Computed values

compound	space group	case	functional	remark	result
Sn$_{2}$Cu$_{2}$Ni$_{3}$Co	Fmmm, No. 69	at 6 GPa	HSE06 hybrid DFT	-	lowest optical phonon at the zone centre (negative if imaginary) 72.19 cm⁻¹
chalcopyrite AgInTe$_{2}$(110) covered by tetragonal CdZnTe$_{2}$(100) [zincblende (110)]	-	-	r2SCAN+rVV10	-	work of separation 0.78 J/m²; shortest distance across 2.62 Å; interface dipole 0.02 eV
Al$_{2}$Sr$_{5}$As$_{6}$	Pbam, No. 55	-	r2SCAN+rVV10	-	mean on site force constant (Sr) 78 N/m; mean on site force constant (Al) 114 N/m; mean on site force constant (As) 102 N/m
TbS$_{2}$	P2$_{1}$/c, No. 14	-	r2SCAN + SOC	The undoped crystal's own electrons and holes change the coefficient by 10 μV/K or more up to 10¹⁸ per cm³ at 600 K and up to 10¹⁹ at 900 K, and the second set's often at heavier doping and lower temperature too. Those values hang on the gap, and on giving electrons and holes the same relaxation time. r2SCAN usually makes a gap too narrow. In the DFT code and without spin-orbit coupling, HSE06 gives these bands a gap of 1.06 eV	undoped conductivity over relaxation time (600 K) 0.017 ×10¹⁸ per Ω m s; undoped conductivity over relaxation time (900 K) 0.23 ×10¹⁸ per Ω m s
ZnCdMg$_{2}$O$_{4}$	I-42m, No. 121	bismuth replacing cadmium (BiCd), 1 in 8	r2SCAN meta-GGA	-	lattice constant a 4.723 Å; lattice constant c 9.296 Å; mean distance from the doped site to its 4 nearest neighbours 2.237 Å; change in volume per atom 1.242 %
Ga3Al2P3S3	Pmm2	N on S's site, site 2h at 0.5 0.34 0.73	r2SCAN with HSE06 band edges	further charges may be stable	zero phonon line (electron capture at charge 0) 1.88 eV; relaxation energy (electron capture at charge 0) 0.66 eV; mean phonon energy (electron capture at charge 0) 40 meV; lower bound on the Huang Rhys factor (electron capture at charge 0) 16.6; classical barrier to nonradiative capture (electron capture at charge 0) 0.57 eV; emission peak if radiative (electron capture at charge 0) 1.22 eV
SrZrB$_{2}$O$_{6}$	R-3, No. 148	-	r2SCAN meta-GGA	-	field gradient Vzz (O) -5.40 ×10²¹ V/m²; field gradient's asymmetry (O) 0.97; quadrupole coupling size (O) 3.35 MHz; highest NQR line (O) 0.889 MHz
Nb$_{6}$Li$_{5}$O$_{18}$	P1, No. 1	-	r2SCAN meta-GGA	-	net moment 0.03 μB/atom
Al$_{2}$Ir$_{2}$NiFeTi$_{2}$	P-4m2, No. 115	-	r2SCAN meta-GGA	-	electrons per atom (filled shells, Ti 3d) 2.9; band centre from the Fermi level (filled shells, Ti 3d) -2.87 eV; electrons per atom (filled shells, Fe 3d) 7.0; band centre from the Fermi level (filled shells, Fe 3d) -1.77 eV; electrons per atom (filled shells, Ni 3d) 8.9; band centre from the Fermi level (filled shells, Ni 3d) -2.25 eV
TaMgB$_{4}$	Immm, No. 71	-	r2SCAN meta-GGA	-	field gradient Vzz (Mg) 0.75 ×10²¹ V/m²; field gradient's asymmetry (Mg) 0.05; quadrupole coupling size (Mg) 3.62 MHz; highest NQR line (Mg) 1.09 MHz; field gradient Vzz (Ta) -7.49 ×10²¹ V/m²; field gradient's asymmetry (Ta) 0.02
Mn$_{4}$Sm$_{8}$Ba$_{5}$O$_{21}$	I4/m, No. 87	at 600 K	r2SCAN+U	-	cubic forces at classical thermal displacements percent of harmonic 21; four phonon percent of heat carrying phonons scattering 22; tunnelling percent of conductivity 48
In$_{5}$Te$_{6}$	C2/m, No. 12	-	r2SCAN+rVV10	-	electrons per atom (filled shells, In 5s) 1.3; band centre from the Fermi level (filled shells, In 5s) -5.27 eV; electrons per atom (filled shells, In 5p) 1.7; electrons per atom (filled shells, Te 5s) 1.7; band centre from the Fermi level (filled shells, Te 5s) -11.42 eV; electrons per atom (filled shells, Te 5p) 4.3